First-principles data

We ran PBEsol+DMFT on LaRuIrAsP in Imm2 and found that its electronic heat capacity coefficient γ is 4.805 mJ/(mol K²). When a-Si0.79Ca0.21O1.049N0.494 is calculated with r2SCAN+rVV10 (remark: a learned potential made the glass), the vibrational entropy at 300 K is 1.67 k_B per atom and the zero-point energy is 99.3 meV/atom. We ran r2SCAN+rVV10 on C6H6N2O8U in No. 7 and found that its isochoric heat capacity (50 K) is 58 J/(mol K), its isochoric heat capacity (100 K) is 124 J/(mol K), its isochoric heat capacity (200 K) is 212 J/(mol K), its isochoric heat capacity (298 K) is 276 J/(mol K), its isochoric heat capacity (600 K) is 405 J/(mol K) and its isochoric heat capacity (1000 K) is 478 J/(mol K). When Cu4GaTe5 in No. 160 is calculated with r2SCAN+rVV10, the energy above hull is 50 meV/atom, the cohesive energy is 3.33 eV/atom, the states at Fermi level is 0.56 per eV per atom, the unenhanced Sommerfeld coefficient is 13.2 mJ/(mol K²), the density is 6.28 g/cm³ and the formation energy with spin-orbit coupling is -0.119 eV/atom.